compound; space group; case; functional; remark; result
BiCl6Y; No. 146; -; DFT (r2SCAN); -; "density 3.24 g/cm³; energy above competing phases -1 meV/atom; cohesive energy 3.66 eV/atom"
tuite (Ca3O8P2); -; O_i defect; r2SCAN with HSE06 band edges; further charges may be stable; "transition level above valence band (+1/0) 1.35 eV; transition level below conduction band (+1/0) 6.13 eV; transition level above valence band (0/-2) 3.11 eV; transition level below conduction band (0/-2) 4.37 eV"
amorphous AlN; -; As on Al's site, mean over sites; hybrid DFT (HSE06); "this method missed its lab check in oxides; a learned potential made the glass; often inside a band"; "vertical level above valence band (charge +1 to +2) -0.09 eV; vertical level below conduction band (charge +1 to +2) 3.60 eV"
Ag2AuZn2; No. 12; -; DFT (r2SCAN); -; "interband ε2 (3 eV) 8.4; interband ε2 (5 eV) 3.7"
Ba3F2O5Sc2; No. 139; -; DFT (r2SCAN); -; "mean on site force constant (Ba) 110 N/m; mean on site force constant (Sc) 280 N/m; mean on site force constant (O) 152 N/m; mean on site force constant (F) 41 N/m"
Ca2Se4Si; No. 62; P_Si defect; r2SCAN+rVV10 with HSE06 band edges; -; emission width at 300 K (hole capture at charge 0) 0.43 eV
KO2PdRb2; No. 58; -; r2SCAN+rVV10; -; mean electron effective mass 34.00 m_e
MgCoSiO4; Pnma; -; r2SCAN+U; -; "energy above hull 0.0 meV/atom; density 3.98 g/cm³"
CoCrGe; No. 62; -; DFT (r2SCAN); -; "field gradient Vzz (Cr) -0.62 ×10²¹ V/m²; field gradient's asymmetry (Cr) 0.29; quadrupole coupling size (Cr) 2.24 MHz; highest NQR line (Cr) 1.14 MHz; field gradient Vzz (Co) -1.93 ×10²¹ V/m²; field gradient's asymmetry (Co) 0.18"
Ag2HgOCl2; Cmc21; -; DFT (r2SCAN); -; "field gradient Vzz (Ag) -8.64 ×10²¹ V/m²; field gradient's asymmetry (Ag) 0.31; field gradient Vzz (O) -12.6 ×10²¹ V/m²; field gradient's asymmetry (O) 0.32; quadrupole coupling size (O) 7.78 MHz; highest NQR line (O) 2.29 MHz"
Sc2Te4Y; -; (001) slab, thickness ≈ 13 Å, indices referred to the ordered cell, S substituted for the outermost Te; hybrid DFT (HSE06); -; work function 4.36 eV
Cs2HO4V; No. 36; -; r2SCAN + SOC; -; "valence spin splitting 11 meV; conduction spin splitting 2 meV"
F9Na2PbRb3; No. 164; -; hybrid DFT (HSE06); -; "calculated least direct gap 3.43 eV; calculated band gap with spin-orbit coupling 3.44 eV; calculated least direct gap with spin-orbit coupling 3.44 eV"
C22H13ClN2; No. 2; -; r2SCAN+rVV10; -; "mean Bader basin volume (C) 10.6 Å³; mean Bader basin volume (H) 6.7 Å³; mean Bader basin volume (N) 15.5 Å³; mean Bader basin volume (Cl) 30.9 Å³"
M'-type GdO4Ta; -; -; hybrid DFT (HSE06); -; "calculated least direct gap 6.07 eV; calculated band gap with spin-orbit coupling 5.63 eV"
AlInN2; No. 33; H_i defect; hybrid DFT (HSE06); -; "transition level above valence band (+1/0) 2.75 eV; transition level below conduction band (+1/0) 0.03 eV"
BiCaIn2; No. 123; -; r2SCAN+rVV10; -; "elastic constant (C11) 62.3 GPa; elastic constant (C12) 37.4 GPa; elastic constant (C13) 31.4 GPa; elastic constant (C33) 53.6 GPa; elastic constant (C44) 15.9 GPa; elastic constant (C66) 18.7 GPa"
quartz (O2Si); No. 154; H_i-C_Si associate; hybrid DFT (HSE06); shallow levels aren't counted; "highest stable charge 1 e; lowest stable charge -1 e"
AlLiO8V4; No. 82; -; r2SCAN+U; -; volume 10.1 Å³/atom
SrCaBi2O6; R3; -2.25% biaxial strain in the (10-10) plane, other dimensions held; DFT (PBEsol); -; "lowest optical phonon at the zone centre (negative if imaginary) 99.06 cm⁻¹; mean electronic relative permittivity 5.141; long-wavelength refractive index (mean over directions) 2.267"
VTaSiC3; P3m1; -; DFT (PBEsol); -; density of states within about 0.2 eV of the Fermi level 0.461 states/eV per atom
Ir2La8Pt3; No. 12; -; DFT (r2SCAN); -; "electrons per atom (filled shells, La 5d) 2.0; band centre from the Fermi level (filled shells, La 5d) -2.32 eV; electrons per atom (filled shells, La 4f) 0.2; band centre from the Fermi level (filled shells, La 4f) -2.50 eV; electrons per atom (filled shells, Ir 5d) 8.0; band centre from the Fermi level (filled shells, Ir 5d) -2.78 eV"
BeCdSn2As4; I-42m; -; r2SCAN+rVV10; -; bulk modulus 65 GPa
Ru4Ti5V; No. 123; -; DFT (r2SCAN); -; "field gradient Vzz (V) 3.77 ×10²¹ V/m²; field gradient's asymmetry (V) 0.00; quadrupole coupling size (V) 4.74 MHz; highest NQR line (V) 1.01 MHz"
FrMnSe3Y; No. 63; -; DFT (r2SCAN); -; "Neel temperature 96 K; mean field temperature 216 K; Curie Weiss temperature -270 K; magnon bandwidth 26 meV; fastest magnon speed 16 km/s"
MgRh6B5; C2/m; -; DFT (r2SCAN); -; "states at the Fermi level per eV per atom of its element (Rh 4d) 0.32; states at the Fermi level per eV per atom of its element (B 2p) 0.083"
TmNiB4; Pbam; -; DFT (r2SCAN); -; mean interband ε2 from 800 to 2500 nm 27
ZrWO4; I41/amd; -; r2SCAN+U; -; "electron density of states mass 1.7 m_e; effective density of conduction states at 300 K 5.4e+19 per cm³; distance to the next conduction band of its spin 0.00 eV; distance to the conduction bottom of the other spin 0.10 eV; hole mass 2.5 m_e; hole density of states mass 6.4 m_e"
H4NO3V; No. 57; -; r2SCAN+rVV10; has imaginary modes; "most imaginary phonon frequency -56 cm-1; highest phonon frequency 3428 cm-1; highest longitudinal phonon frequency at gamma 3428 cm-1"
AlGa3O8Zn2; No. 166; -; r2SCAN+D4; -; "mean electronic relative permittivity 3.668; long-wavelength refractive index (mean over directions) 1.915; birefringence (extraordinary less ordinary index) -0.021"
BCa3N3; No. 123; V_Ca⁰ defect, 2h site at (0.5, 0.5, 0.28), Ca-rich conditions; DFT (r2SCAN); -; unrelaxed formation energy 4.44 eV
Ge2Mg3PtY3; No. 189; -; DFT (r2SCAN); -; "electrons per atom (filled shells, Ge 4p) 3.6; band centre from the Fermi level (filled shells, Ge 4p) -2.23 eV"